| compound | symmetry | functional | cell volume (7 atoms) [Å³] | volume per atom [Å³] |
|---|---|---|---|---|
| Ti$_{4}$Nb$_{2}$Mo | P$\bar{1}$ | PET-OMAD-S (machine-learned potential) | 115.6 | 16.51 |